DFT results

PtTiSi [Pnma, No. 62] | r²SCAN | zero point swelling: 0.44 % of volume | volume at 300 K: 14.88 Å³/atom | density at 300 K: 10.08 g/cm³ | static bulk modulus: 202 GPa | bulk modulus at 0 K: 199 GPa | bulk modulus at 300 K: 195 GPa